Simulation summary

orthorhombic Hf$_{2}$ZrAlC$_{4}$ [Pmmm, No. 47] by PET-OMAD-S (machine-learned potential) => softest optical mode frequency at q = 0 (negative if unstable) 114.9 1/cm, direction-averaged CLTE at room temperature 7.657 10⁻⁶/K, average Grüneisen parameter at room temperature 1.885, C$_{p}$ at room temperature 155.28 J/(mol K), S_298.15 155.52 J/(mol K)
rhombohedral CoPdNi$_{5}$ (11-20) [R3m, No. 160], 3.8 Å thick by PBEsol+DMFT => Sommerfeld coefficient 249.34 mJ/(mol K²)
tetragonal Y$_{2}$Pd$_{3}$GaGe$_{4}$ [P-4m2, No. 115] by r²SCAN => distance to the convex hull 41 meV atom⁻¹, crystal binding energy relative to isolated atoms 4.62 eV/atom, density of states at the Fermi level 0.23 per eV per atom, unenhanced Sommerfeld coefficient γ 5.5 mJ/(mol K²), mass per unit volume 7.79 g/cc
orthorhombic Zr$_{2}$Ni$_{2}$Zn [Immm, No. 71] by r²SCAN => distance to the convex hull 28 meV atom⁻¹, crystal binding energy relative to isolated atoms 4.85 eV/atom, density of states at the Fermi level 0.84 per eV per atom, unenhanced Sommerfeld coefficient γ 9.95 mJ/(mol K²), mass per unit volume 7.66 g/cc
monoclinic Co$_{3}$PtCu$_{4}$ [P2/m, No. 10], (001) in-plane biaxial strain of +1.6% by PBEsol+DMFT => Sommerfeld coefficient 192.72 mJ/(mol K²)
hexagonal LiCu$_{2}$Sn [P6$_{3}$/mmc, No. 194] by r²SCAN => distance to the convex hull 15 meV atom⁻¹, crystal binding energy relative to isolated atoms 3.34 eV/atom, density of states at the Fermi level 0.21 per eV per atom, unenhanced Sommerfeld coefficient γ 2.00 mJ/(mol K²), mass per unit volume 7.00 g/cc, formation energy with SOC -0.185 eV/atom
CaGeO$_{3}$ perovskite [Pnma, No. 62] by r²SCAN => vibrational entropy at 50 K 2.5 J/(mol K), vibrational entropy at 100 K 15.5 J/(mol K), vibrational entropy at 200 K 52.0 J/(mol K), vibrational entropy at 298 K 86.0 J/(mol K), vibrational entropy at 600 K 160.5 J/(mol K), vibrational entropy at 1000 K 221.5 J/(mol K) [measured: CaGeO3 (triclinic, P-1): standard entropy 87.4 J/(mol K) (298 K)]
orthorhombic BaNiNp$_{2}$S$_{4}$ [Cmcm, No. 63] by r²SCAN => distance to the convex hull 34 meV atom⁻¹, crystal binding energy relative to isolated atoms 5.34 eV/atom, density of states at the Fermi level 0.12 per eV per atom, unenhanced Sommerfeld coefficient γ 2.16 mJ/(mol K²), mass per unit volume 7.12 g/cc, formation energy with SOC -1.888 eV/atom